Task: estimate the DFT-r2SCAN result for Sr<sub>2</sub>Ir<sub>2</sub>AlSi in No. 99.
Answer: E<sub>hull</sub> 27 meV/atom, cohesive energy (E<sub>coh</sub>) 5.08 eV per atom, N(E<sub>F</sub>) 0.45 per eV per atom, band-structure Sommerfeld coefficient γ<sub>band</sub> 6.42 mJ/(mol K²), ρ 7.17 g/cm^3 and energy of formation including the spin-orbit interaction -0.713 eV per atom

Task: estimate the DFT-r2SCAN result for Ba<sub>5</sub>Ge<sub>3</sub> in No. 130.
Answer: E<sub>hull</sub> 14 meV/atom, cohesive energy (E<sub>coh</sub>) 3.37 eV per atom, N(E<sub>F</sub>) 0.17 per eV per atom, band-structure Sommerfeld coefficient γ<sub>band</sub> 3.28 mJ/(mol K²) and ρ 4.91 g/cm^3

Task: estimate the DFT-r2SCAN result for GdSn<sub>2</sub> in No. 63.
Answer: E<sub>hull</sub> 0.0 meV/atom, cohesive energy (E<sub>coh</sub>) 4.13 eV per atom, N(E<sub>F</sub>) 0.38 per eV per atom, band-structure Sommerfeld coefficient γ<sub>band</sub> 2.67 mJ/(mol K²), ρ 8.15 g/cm^3 and energy of formation including the spin-orbit interaction -0.618 eV per atom

Task: estimate the DFT-r2SCAN result for CaPdGa in No. 57.
Answer: E<sub>hull</sub> 27 meV/atom, cohesive energy (E<sub>coh</sub>) 3.75 eV per atom, N(E<sub>F</sub>) 0.35 per eV per atom, band-structure Sommerfeld coefficient γ<sub>band</sub> 2.46 mJ/(mol K²) and ρ 5.85 g/cm^3

Q: What does r²SCAN+rVV10 give for Rh<sub>2</sub>VTe<sub>6</sub> in No. 12?
A: The E<sub>hull</sub> is 94 meV/atom, the cohesive energy (E<sub>coh</sub>) is 3.92 eV per atom, the N(E<sub>F</sub>) is 0.38 per eV per atom, the band-structure Sommerfeld coefficient γ<sub>band</sub> is 8.19 mJ/(mol K²), the ρ is 7.33 g/cm^3 and the energy of formation including the spin-orbit interaction is -0.406 eV per atom.

Task: estimate the DFT-r2SCAN result for BaSr<sub>2</sub>Pt in No. 9.
Answer: E<sub>hull</sub> 16 meV/atom, cohesive energy (E<sub>coh</sub>) 3.38 eV per atom, N(E<sub>F</sub>) 0.71 per eV per atom, band-structure Sommerfeld coefficient γ<sub>band</sub> 6.72 mJ/(mol K²), ρ 4.67 g/cm^3 and energy of formation including the spin-orbit interaction -0.524 eV per atom

Q: What does r²SCAN+rVV10 give for KSn<sub>2</sub>I<sub>8</sub> in No. 12?
A: The E<sub>hull</sub> is 92 meV/atom, the cohesive energy (E<sub>coh</sub>) is 2.34 eV per atom, the N(E<sub>F</sub>) is 0.41 per eV per atom, the band-structure Sommerfeld coefficient γ<sub>band</sub> is 10.6 mJ/(mol K²), the ρ is 4.13 g/cm^3 and the energy of formation including the spin-orbit interaction is -0.558 eV per atom.

Q: What does DFT-r2SCAN give for NaPtIn<sub>5</sub> in No. 123?
A: The E<sub>hull</sub> is 33 meV/atom, the cohesive energy (E<sub>coh</sub>) is 3.02 eV per atom, the N(E<sub>F</sub>) is 0.36 per eV per atom, the band-structure Sommerfeld coefficient γ<sub>band</sub> is 5.95 mJ/(mol K²), the ρ is 8.02 g/cm^3 and the energy of formation including the spin-orbit interaction is -0.333 eV per atom.

Q: What does DFT-r2SCAN give for Sc<sub>3</sub>Ir<sub>4</sub>Ga in No. 47?
A: The E<sub>hull</sub> is 26 meV/atom, the cohesive energy (E<sub>coh</sub>) is 6.40 eV per atom, the N(E<sub>F</sub>) is 0.13 per eV per atom, the band-structure Sommerfeld coefficient γ<sub>band</sub> is 2.40 mJ/(mol K²), the ρ is 12.79 g/cm^3 and the energy of formation including the spin-orbit interaction is -0.949 eV per atom.

Task: estimate the DFT-r2SCAN result for Ba3Ag3In8 in Immm.
Answer: E<sub>hull</sub> 53 meV/atom, cohesive energy (E<sub>coh</sub>) 2.85 eV per atom, N(E<sub>F</sub>) 0.39 per eV per atom, band-structure Sommerfeld coefficient γ<sub>band</sub> 12.9 mJ/(mol K²) and ρ 7.04 g/cm^3

Q: What does r²SCAN+rVV10 give for KCeFeSe<sub>3</sub> in No. 63?
A: The E<sub>hull</sub> is 55 meV/atom, the cohesive energy (E<sub>coh</sub>) is 4.48 eV per atom, the N(E<sub>F</sub>) is 0.20 per eV per atom, the band-structure Sommerfeld coefficient γ<sub>band</sub> is 2.82 mJ/(mol K²) and the ρ is 4.67 g/cm^3.

Task: estimate the DFT-r2SCAN result for YAu<sub>6</sub>Zn<sub>6</sub> in No. 191.
Answer: E<sub>hull</sub> 0.0 meV/atom, cohesive energy (E<sub>coh</sub>) 2.99 eV per atom, N(E<sub>F</sub>) 0.24 per eV per atom, band-structure Sommerfeld coefficient γ<sub>band</sub> 7.3 mJ/(mol K²), ρ 12.75 g/cm^3 and energy of formation including the spin-orbit interaction -0.418 eV per atom

Q: What does DFT-r2SCAN give for MgNbGa<sub>2</sub> in No. 123?
A: The E<sub>hull</sub> is 98 meV/atom, the cohesive energy (E<sub>coh</sub>) is 3.66 eV per atom, the N(E<sub>F</sub>) is 0.43 per eV per atom, the band-structure Sommerfeld coefficient γ<sub>band</sub> is 4.08 mJ/(mol K²) and the ρ is 6.48 g/cm^3.

Q: What does DFT-r2SCAN give for Cu2AuAsSe4 in I-42m?
A: The E<sub>hull</sub> is 67 meV/atom, the cohesive energy (E<sub>coh</sub>) is 3.13 eV per atom, the N(E<sub>F</sub>) is 0.15 per eV per atom, the band-structure Sommerfeld coefficient γ<sub>band</sub> is 2.80 mJ/(mol K²), the ρ is 6.56 g/cm^3 and the energy of formation including the spin-orbit interaction is -0.103 eV per atom.

Q: What does r²SCAN+rVV10 give for ordered Zr<sub>0.25</sub>Ti<sub>0.75</sub>Te<sub>2</sub> in No. 166?
A: The E<sub>hull</sub> is 24 meV/atom, the cohesive energy (E<sub>coh</sub>) is 4.26 eV per atom, the N(E<sub>F</sub>) is 0.37 per eV per atom, the band-structure Sommerfeld coefficient γ<sub>band</sub> is 2.58 mJ/(mol K²), the ρ is 5.95 g/cm^3 and the energy of formation including the spin-orbit interaction is -0.859 eV per atom.

Q: What does DFT-r2SCAN give for Sc<sub>2</sub>Mn<sub>2</sub>GeSiC in No. 8?
A: The E<sub>hull</sub> is 24 meV/atom, the cohesive energy (E<sub>coh</sub>) is 4.97 eV per atom, the N(E<sub>F</sub>) is 0.47 per eV per atom, the band-structure Sommerfeld coefficient γ<sub>band</sub> is 7.77 mJ/(mol K²) and the ρ is 4.99 g/cm^3.